an YTe₂(100) slab (P4/nmm) (6.6 Å thin film) was studied in HSE12s, where its average DOS within approximately ±0.2 eV of the Fermi level equals 0.656 states/eV per atom.
OsSe₆ (C2/c) was studied in r2SCAN+rVV10, where its net spin moment equals 0.00 μB per atom.
Within HSE06 hybrid DFT, CrNaGe₂Cl₈ (P-1) is found to have a largest absolute integrated magnetization in any Cr atomic sphere of 2.75 Bohr magnetons.
Ni₂Cu₂KS₃ (P4mm) (double counting: fixed, bands: r2scan, kelvin: 600) was studied in r2SCAN+DMFT at 600 K with a fixed double counting, where its magnetic-ion share of the DMFT DOS at the gap edge where that share is smaller (0 if gapless or if a wide band sets the gap) equals 0.00 %.
Au₂AgPt (Cm) was studied in r2SCAN meta-GGA, where its Pt-5d N(E_F) per eV per Pt atom equals 0.50, its Ag-4d N(E_F) per eV per Ag atom equals 0.047 and its Au-5d N(E_F) per eV per Au atom equals 0.12.
Within TM, TaRhCoZn (F-43m) (remark: doubtful: it includes the strain energy of another functional's geometry) is found to have an E_form of -0.37 eV atom⁻¹.
Sr3Sc2O5Br2 (I4/mmm) was studied in r2SCAN+rVV10, where its energy spacing of the two uppermost valence bands equals 0.01 eV.
Within r2SCAN meta-GGA, KZnPd2F8 (P-1) is found to have a distance to the convex hull of 92 meV per atom, an energy of cohesion of 3.42 eV atom⁻¹ and a D_calc of 4.43 g/cc.
Within AM05, a neutral zirconium-site vacancy (V(Zr)) (site 3 of 3) in Zr₂S₃ (C2/m) (30-atom cell, S-rich growth conditions) (remark: doubtful: it includes the strain energy of another functional's geometry) is found to have a ΔE_f of -0.90 eV.
Ir₃Ni (R-3m) was studied in r2SCAN meta-GGA, where its net spin moment equals 0.19 μB per atom.
MgBa₄ (Cmme) was studied in r2SCAN meta-GGA, where its Ba 5p electron count per atom (filled states) equals 6.0 and its Ba 5p-band center vs. E_F (occupied states) equals -14.71 eV.
Within r2SCAN+rVV10, amorphous Ge22As14Se53Te11 (remark: a learned potential made the glass) is found to have a harmonic specific heat at 500 K of 0.297 J g⁻¹ K⁻¹ and a harmonic specific heat at 600 K of 0.299 J g⁻¹ K⁻¹.
MgGa2GeN4 (Pmm2) (on the lattice of MgGa2SnN4) was studied in HSE12, where its calculated band-gap energy equals 2.19 eV.
Interstitial hafnium (Hfᵢ) diffusion in AlAs (zinc-blende, q = +1, unpaired electrons: 3) was studied in r2SCAN meta-GGA (remark: If the spin changes on the way, to 1 unpaired electrons, the barrier in r2SCAN could be as low as 1.39 eV), where its 3D migration barrier equals 2.07 eV.
Within r2SCAN meta-GGA, RuLi₂TeO₆ (Pnn2) is found to have a magnetic moment on the ruthenium atom of 1.13 Bohr magnetons.
Within r2SCAN meta-GGA, CuBS₂ (Pna2₁) is found to have an E_form of -0.44 eV atom⁻¹.
Within the Wannier-Mott model (on r2SCAN's masses and permittivity), Tl6Si2O7 (P-3) (remark: by the Wannier-Mott model) is found to have a calculated exciton binding energy included in the optical gap of 0.25 eV.
Within r2SCAN meta-GGA, Au₅Pd₅Y₂ (C2/m) is found to have an elastic constant C46 of -3.3 GPa.
a MgTi₂O₁₀P₂(10-1) slab (P2₁/c) (outermost layer O, subsurface O, O, a half-occupied layer of P, O, O and Ti) was studied in r2SCAN meta-GGA, where its surface energy per unit area equals 1.29 J/m^2.
BiRhBaSb (Cmcm) was studied in r2SCAN+rVV10, where its real part of the dielectric function at 633 nm equals -1.1 and its imaginary part of the dielectric function at 633 nm equals 14.
RhTb₂Si₃ (P6₃/mmc) was studied in r2SCAN meta-GGA, where its average Bader volume of Tb equals 16.6 Å³, its average Bader volume of Rh equals 22.8 Å³ and its average Bader volume of Si equals 19.5 Å³.
Within r2SCAN+rVV10, a Pm-3m Sc₃InN(110)/P31c silicon nitride (10-10) stack is found to have a shortest interfacial contact distance of 1.99 Å and a dipole-induced potential shift at the interface of -1.17 eV.
Li₆NI₃ (P-3m1) was studied in HSE06+BSE, where its E_b^exc of the direct-exciton ground state equals 0.508 eV, its spectral position of the lowest-energy bright exciton equals 2.774 eV and its refractive index at λ = 589 nm from the Bethe–Salpeter equation equals 2.414.
Within r2SCAN meta-GGA, Ca3N2 (P-3m1) is found to have a modulus of elasticity in shear of 28 GPa and a Young's modulus of 73 GPa.